First-principles data

Crystal; Symmetry; Method; Result
Au2Li; Immm; r2SCAN; "cell volume V 97.44 Å³; number of atoms in the cell 6"
CrNiSe2; P21/c; r2SCAN+rVV10; "cell volume V 303.7 Å³; number of formula units Z 4; volume per atom 18.98 Å³"
Ge2Pb3Sn; P3m1; PET-OMat-S (machine-learned potential); cell volume V (12 atoms) 414.6 Å³
Hf4La3N3; R-3m; r2SCAN; cell volume V (hexagonal axes, 30 atoms) 573.0 Å³
CuEu2Sn2Zn; P3m1; r2SCAN+rVV10; "cell volume V 145.1 Å³; number of formula units Z 1"
Cl2F4Ir; P-1; r2SCAN; "cell volume V 129.4 Å³; number of formula units Z 1; volume per atom 18.49 Å³"
VFeCoGe; F-43m; r2SCAN; cell volume V (Z = 4) 186.6 Å³
KNaO2Pt; P21/m; r2SCAN; "cell volume V (Z = 2) 153.0 Å³; volume per atom 15.30 Å³"
Pb2ScNbO6; R-3; vdW-DF3-opt2; "cell volume V (hexagonal axes) 401.2 Å³; number of atoms in the cell 30"
stannite CdCu2GeTe4; -; r2SCAN; "cell volume V 458.6 Å³; number of formula units Z 2"
Gd3Ni2Pb; Pnma; r2SCAN; "cell volume V 593.0 Å³; number of atoms in the cell 24"
Ag4AlInPt2; P-6m2; HSE06; cell volume V (8 atoms) 147.1 Å³